Simulation summary

* strontium dioxide [Cmcm, no. 63]: HSE06 cell volume V 209.5 Å³, number of formula units Z 4
* cubic potassium hexabromoselenate(IV): vdW-DF-cx cell volume V (36 atoms) 1128 Å³, volume per atom 31.34 Å³
* Ru2LaK2O7 [I4/mmm, no. 139]: r²SCAN cell volume V 328.3 Å³, number of formula units Z 2
* Zn3Cd4Se7 [Imm2, no. 44]: Stillinger-Weber (force field) cell volume V 713.3 Å³, number of formula units Z 2
* ordered Mg0.6Zn0.4Se [R-3m, no. 166]: HSE06 cell volume V (hexagonal axes) 595.3 Å³, number of atoms in the cell 30, volume per atom 19.84 Å³
* A15 Zr3Sn [Pm-3n]: HSE12 cell volume V 178.0 Å³, number of formula units Z 2
* SnSi5 [I-4m2, no. 119]: PBEsol cell volume V 265.6 Å³, number of atoms in the cell 12
* CuScSe2 [C2/m, no. 12]: PET-OMAD-S (machine-learned potential) cell volume V 319.3 Å³, number of formula units Z 4
* Pt6CuSn [P4/mmm]: r²SCAN cell volume V 122.9 Å³, number of formula units Z 1
* Ir3Ti [P6_3/mmc, no. 194]: MACE-MPA-0 (machine-learned potential) cell volume V 115.7 Å³, number of atoms in the cell 8, volume per atom 14.46 Å³
* AlB5Sb6 [Amm2, no. 38]: PBE+D3(BJ) cell volume V (Z = 2) 551.9 Å³, volume per atom 23.00 Å³
* Na4B2O5 [C2/c]: PET-MAD-S 1.6 (machine-learned potential) cell volume V 490.3 Å³, number of formula units Z 4
* Ti17CrO36 [Cm, no. 8]: r²SCAN+U cell volume V (Z = 2) 1233 Å³
* Zr2CoZn [P4/mmm]: r²SCAN (remark: not the ground state; doubtful) cell volume V (4 atoms) 68.30 Å³
* CoIrSi [Pm, no. 6]: r²SCAN+rVV10 (remark: doubtful) cell volume V (Z = 4) 146.7 Å³, volume per atom 12.22 Å³
* Au3Nd3Sb4 [I-43d, no. 220]: HSE06+D3 cell volume V 958.0 Å³, number of formula units Z 4
* 9R-zinc(II) sulfide [R3m, no. 160]: PET-MAD-S 1.6+D3(BJ) (machine-learned potential) cell volume V (hexagonal axes, Z = 9) 347.3 Å³
* TlRb5Cl2Br4 [Cm, no. 8]: HSE06 cell volume V 958.7 Å³, number of atoms in the cell 24
* In2CuNi2 [P-3m1, no. 164]: PBEsol cell volume V 77.62 Å³, number of formula units Z 1, volume per atom 15.52 Å³
* UTe2Cl2 [C2/m, no. 12]: r²SCAN+rVV10 cell volume V 636.2 Å³, number of formula units Z 4, volume per atom 31.81 Å³
* Pd [Fm-3m]: r²SCAN+rVV10 cell volume V 59.19 Å³, number of atoms in the cell 4, volume per atom 14.80 Å³
* PdGeSe4 [P2/m, no. 10]: r²SCAN+D3(BJ) cell volume V 133.7 Å³, number of atoms in the cell 6
* AlScGaN2P [Cm, no. 8]: PET-OMAD-S (machine-learned potential) cell volume V 357.4 Å³, number of atoms in the cell 24, volume per atom 14.89 Å³
* Hf4Sn2SiGeO16 [Pmmm]: PBE cell volume V (24 atoms) 283.0 Å³, volume per atom 11.79 Å³